Computed values

compound; space group; case; functional; result
CoRh7; Fm-3m; -; DFT-r2SCAN; "shear modulus 136 GPa; Young's modulus 350 GPa; Poisson ratio 0.28; density 12 g/cm³; hydrostatic bulk modulus 268 GPa; universal anisotropy index 0.83"
SrPdNpO6; P-31c; -; DFT-r2SCAN; "electrons per atom (filled shells, O 2p) 4.7; band centre from the valence band top (filled shells, O 2p) -2.77 eV"
niobium diselenide; P6_3/mmc; -; vdW-DF-cx; formation energy -0.88 eV/atom
TiFeRh6; P4/mmm; -; DFT-r2SCAN; volume 13.7 Å³/atom
clinopyroxene calcium magnesium metasilicate; -; p-type transport; r²SCAN+SOC; "Seebeck coefficient at 900 K (doping 1e+18 per cm³) 831 μV/K; Seebeck coefficient at 900 K (doping 1e+19 per cm³) 633 μV/K; Seebeck coefficient at 900 K (doping 1e+20 per cm³) 435 μV/K; Seebeck coefficient at 900 K (doping 1e+21 per cm³) 239 μV/K"
Cs2Ni2PaS4; C2/m; -; DFT-r2SCAN; "mean Bader basin volume (Cs) 33.7 Å³; mean Bader basin volume (Ni) 12.8 Å³; mean Bader basin volume (Pa) 18.9 Å³; mean Bader basin volume (S) 25.8 Å³"
orthorhombic Sb2Se3(100) on top of orthorhombic La2TiO5(100); -; -; r²SCAN+rVV10; "work of separation 0.85 J/m²; shortest distance across 2.07 Å; interface dipole 0.90 eV"
Be2Cd3SSe4; I-4m2; +3% biaxial strain in the (001) plane; DFT-r2SCAN; volume 23.6 Å³/atom
FePt2Ni8; C2/m; -; DFT-PBEsol; formation energy -0.06 eV/atom
NiCuAl2; Fm-3m; (110) surface plane, film thickness 6.2 Å; DFT-r2SCAN; "mean distance to the nearest neighbour 2.483 Å; distance between the film's outermost nuclei 4.262 Å; shortest distance between two atoms 2.428 Å"
caesium zirconate; Cmcm; p-type transport; HSE06+SOC; "Seebeck coefficient at 600 K (doping 1e+18 per cm³) 836 μV/K; Seebeck coefficient at 600 K (doping 1e+19 per cm³) 638 μV/K; Seebeck coefficient at 600 K (doping 1e+20 per cm³) 440 μV/K; Seebeck coefficient at 600 K (doping 1e+21 per cm³) 246 μV/K"
CeHSe; I4_1md; -; DFT-PBEsol; energy to lift an f electron into the empty bands, in the Hubbard-I limit 2.8 eV